Calculated properties

Crystal, Symmetry, Case, Theory, Cell volume per atom [Å3/atom]
GaRh2Fe4Si, P-4m2, -, r²SCAN, 12.4
TiCu3LiTe4, P-43m, +1.5% equibiaxial strain in (111), HSEsol+SOC, 24.8